Computed values

Crystal, Symmetry, Theory, Result
BaGeO3, P212121, r2SCAN, "electrons per atom (filled shells, Ba 5p) 5.9; band centre from the valence band top (filled shells, Ba 5p) -9.93 eV; electrons per atom (filled shells, Ge 4s) 0.6; band centre from the valence band top (filled shells, Ge 4s) -6.34 eV; electrons per atom (filled shells, Ge 4p) 1.0; band centre from the valence band top (filled shells, Ge 4p) -3.30 eV"
SrRhPF, "P4/nmm, tetragonal", r2SCAN, "electrons per atom (filled shells, Rh 4d) 8.3; band centre from the Fermi level (filled shells, Rh 4d) -3.81 eV; electrons per atom (filled shells, P 3p) 3.8; band centre from the Fermi level (filled shells, P 3p) -4.51 eV; electrons per atom (filled shells, F 2p) 5.8; band centre from the Fermi level (filled shells, F 2p) -6.92 eV"
Ba₆Sr₁₂Ca, "R3̄, rhombohedral", r2SCAN, "electrons per atom (filled shells, Ba 5p) 6.0; band centre from the Fermi level (filled shells, Ba 5p) -14.62 eV"
CeZnGa, P63/mmc, r2SCAN, "electrons per atom (filled shells, Ga 4s) 1.3; band centre from the Fermi level (filled shells, Ga 4s) -6.23 eV; electrons per atom (filled shells, Ga 4p) 2.7; band centre from the Fermi level (filled shells, Ga 4p) -1.71 eV"
Lu₅Ni₂In₄, "Pbam, orthorhombic", r2SCAN, "electrons per atom (filled shells, In 5s) 1.1; band centre from the Fermi level (filled shells, In 5s) -6.08 eV; electrons per atom (filled shells, In 5p) 2.3; band centre from the Fermi level (filled shells, In 5p) -2.55 eV"
Mg₂In₅, "P4/mbm, tetragonal", r2SCAN, "electrons per atom (filled shells, In 5s) 1.3; band centre from the Fermi level (filled shells, In 5s) -5.17 eV; electrons per atom (filled shells, In 5p) 2.2; band centre from the Fermi level (filled shells, In 5p) -3.06 eV"
Ba₂PdPuO₆, "R3̄, rhombohedral", r2SCAN+U, "electrons per atom (filled shells, Pu 5f) 4.8; band centre from the valence band top (filled shells, Pu 5f) -1.81 eV; electrons per atom (filled shells, O 2p) 4.9; band centre from the valence band top (filled shells, O 2p) -3.02 eV"
Ba₃P₂, "I4̄2d, tetragonal", r2SCAN+rVV10, "electrons per atom (filled shells, Ba 5p) 6.0; band centre from the valence band top (filled shells, Ba 5p) -13.11 eV; electrons per atom (filled shells, P 3p) 4.9; band centre from the valence band top (filled shells, P 3p) -0.90 eV"
Ca₂PdSi, "R3m, rhombohedral", r2SCAN+rVV10, "electrons per atom (filled shells, Pd 4d) 9.4; band centre from the Fermi level (filled shells, Pd 4d) -3.73 eV; electrons per atom (filled shells, Si 3p) 3.7; band centre from the Fermi level (filled shells, Si 3p) -2.44 eV"
LiYb4AuO8, Cmmm, r2SCAN, "electrons per atom (filled shells, Yb 5d) 1.2; band centre from the valence band top (filled shells, Yb 5d) -3.18 eV; electrons per atom (filled shells, Yb 4f) 13.1; band centre from the valence band top (filled shells, Yb 4f) -1.57 eV; electrons per atom (filled shells, Au 5d) 8.7; band centre from the valence band top (filled shells, Au 5d) -4.98 eV"
Ag₃SbSe₄, "I4̄2m, tetragonal", r2SCAN+rVV10, "electrons per atom (filled shells, Ag 4d) 9.8; band centre from the Fermi level (filled shells, Ag 4d) -3.54 eV; electrons per atom (filled shells, Sb 5s) 1.5; band centre from the Fermi level (filled shells, Sb 5s) -10.69 eV; electrons per atom (filled shells, Sb 5p) 2.6; electrons per atom (filled shells, Se 4p) 4.7"
MgNi₄Al₃, "P4/mmm, tetragonal", r2SCAN, "electrons per atom (filled shells, Ni 3d) 9.0; band centre from the Fermi level (filled shells, Ni 3d) -2.23 eV; electrons per atom (filled shells, Al 3p) 2.5; band centre from the Fermi level (filled shells, Al 3p) -4.44 eV"
Sc2CoAgC, P4/mmm, r2SCAN, "electrons per atom (filled shells, Sc 3d) 1.8; band centre from the Fermi level (filled shells, Sc 3d) -2.31 eV; electrons per atom (filled shells, Co 3d) 7.7; band centre from the Fermi level (filled shells, Co 3d) -2.35 eV; electrons per atom (filled shells, Ag 4d) 9.7; band centre from the Fermi level (filled shells, Ag 4d) -5.32 eV"
Cu₆ZnGa₂, "C2/m, monoclinic", r2SCAN, "electrons per atom (filled shells, Ga 4p) 3.0; band centre from the Fermi level (filled shells, Ga 4p) -4.08 eV"
Ba2Sc2Sb2S, I4/mmm, r2SCAN+rVV10, "electrons per atom (filled shells, Ba 5p) 6.0; band centre from the Fermi level (filled shells, Ba 5p) -14.54 eV; electrons per atom (filled shells, Sc 3d) 1.9; band centre from the Fermi level (filled shells, Sc 3d) -2.77 eV; electrons per atom (filled shells, Sb 5s) 1.7; band centre from the Fermi level (filled shells, Sb 5s) -9.58 eV"
CsHgI₂F, "P2₁/m, monoclinic", r2SCAN+rVV10, "electrons per atom (filled shells, F 2p) 5.7; band centre from the valence band top (filled shells, F 2p) -2.53 eV"
Nb₄InC₂S, "P6̄m2, hexagonal", r2SCAN, "electrons per atom (filled shells, Nb 4d) 4.1; band centre from the Fermi level (filled shells, Nb 4d) -3.63 eV; electrons per atom (filled shells, In 5s) 1.1; band centre from the Fermi level (filled shells, In 5s) -5.95 eV; electrons per atom (filled shells, In 5p) 2.1; band centre from the Fermi level (filled shells, In 5p) -3.17 eV"
Y₄SbTe₃, "Pm3̄m, cubic", r2SCAN+rVV10, "electrons per atom (filled shells, Y 4d) 2.2; electrons per atom (filled shells, Sb 5s) 1.5; band centre from the Fermi level (filled shells, Sb 5s) -10.10 eV; electrons per atom (filled shells, Sb 5p) 3.9; band centre from the Fermi level (filled shells, Sb 5p) -3.12 eV; electrons per atom (filled shells, Te 5s) 1.6"
La₈Ag₂Sn, "C2/m, monoclinic", r2SCAN, "electrons per atom (filled shells, La 5d) 2.3; band centre from the Fermi level (filled shells, La 5d) -1.11 eV; electrons per atom (filled shells, La 4f) 0.1; band centre from the Fermi level (filled shells, La 4f) -0.83 eV; electrons per atom (filled shells, Ag 4d) 9.7; band centre from the Fermi level (filled shells, Ag 4d) -5.16 eV"
Np(BH₄)₄, "P4₂/nmc, tetragonal", r2SCAN+rVV10, "electrons per atom (filled shells, H 1s) 0.9; band centre from the valence band top (filled shells, H 1s) -3.28 eV"
Y3Cu4Ga4, Immm, r2SCAN, "electrons per atom (filled shells, Ga 4p) 2.6; band centre from the Fermi level (filled shells, Ga 4p) -2.16 eV"
Li₃CuH₄, "Pmn2₁, orthorhombic", r2SCAN, "electrons per atom (filled shells, Cu 3d) 9.8; band centre from the valence band top (filled shells, Cu 3d) -1.92 eV; electrons per atom (filled shells, H 1s) 1.5; band centre from the valence band top (filled shells, H 1s) -3.77 eV"
FePd₄Cu, "Cmmm, orthorhombic", r2SCAN, "electrons per atom (filled shells, Fe 3d) 6.3; band centre from the Fermi level (filled shells, Fe 3d) -4.06 eV; electrons per atom (filled shells, Pd 4d) 9.4; band centre from the Fermi level (filled shells, Pd 4d) -2.83 eV; electrons per atom (filled shells, Cu 3d) 9.7; band centre from the Fermi level (filled shells, Cu 3d) -2.46 eV"
Ca(SCN)₂, "C2/c, monoclinic", r2SCAN, "electrons per atom (filled shells, C 2p) 2.1; band centre from the valence band top (filled shells, C 2p) -4.27 eV; electrons per atom (filled shells, N 2p) 3.8; band centre from the valence band top (filled shells, N 2p) -3.63 eV; electrons per atom (filled shells, S 3p) 4.3; band centre from the valence band top (filled shells, S 3p) -2.22 eV"